r2SCAN+U run on KLi2NpBr6 (R3) finished: magnetic moment = 0.40 μB per atom
DFT-HSE06 run on CaMnO2 (Pmmn), 4/4 superlattice (remark: not the ground state) finished: magnetic moment = 1.25 μB per atom
DFT-r2SCAN run on La12In3Bi (P4/mmm) finished: magnetic moment = 0.21 μB per atom
AM05 run on Ca4ZnCuO6 (C2/m) finished: magnetic moment = 0.08 μB per atom
DFT-r2SCAN run on PbCrOsO6 (P312) finished: magnetic moment = 0.00 μB per atom
r2SCAN+U run on Li3MnAl3O7 (Cm) finished: magnetic moment = 0.00 μB per atom
PBE0-1/3 run on Sr2MnTeO6 (I4/m) (remark: not the ground state) finished: magnetic moment = 0.50 μB per atom
DFT-HSE06 run on EuCuOSe (P4/nmm), (1 0 0)-oriented surface, 5.9 Å thick finished: magnetic moment = 1.52 μB per atom
r2SCAN+rVV10 run on AgMgInTe3 (Cm) finished: magnetic moment = 0.00 μB per atom
DFT-r2SCAN run on Nd2Cd5S8 (P2/m) (remark: 4f moments left out) finished: magnetic moment = 0.00 μB per atom
r2SCAN+U run on CsCuAlF6 (Imma) finished: magnetic moment = 0.00 μB per atom
DFT-r2SCAN run on Y2Zn (I4/mmm) finished: magnetic moment = 0.00 μB per atom
r2SCAN+U run on K3USi2O8 (P-3m1) finished: magnetic moment = 0.07 μB per atom
r2SCAN+U run on Ca2Co2O5 (P2/c) finished: magnetic moment = 0.00 μB per atom
vdW-DF-cx run on Mn2MoS2Se4 (P3m1) finished: magnetic moment = 0.50 μB per atom
DFT-r2SCAN run on CrPd12In3 (P4/mmm) finished: magnetic moment = 0.00 μB per atom